DFT results

Pt₆Cu₅P in C2/m by r2SCAN meta-GGA -> reflectance at 450 nm 54 %, reflectance at 550 nm 59 %, reflectance at 633 nm 59 %, reflectance at 650 nm 59 %